orthorhombic Ag7Te2Br3 in Cmc2_1, no. 36 | phonons at Γ and the response to a field (r2SCAN) | static relative permittivity supplied to AMSET: 12.5 | ħω_po: 10 meV
triclinic IrRh2Al8 intermetallic in P1, no. 1, neutral V_Al (site 6 of 8), vs. pure elements, 33 atoms/cell | DFT (LDA) (remark: doubtful: it includes the strain energy of another functional's geometry) | defect formation energy: 1.53 eV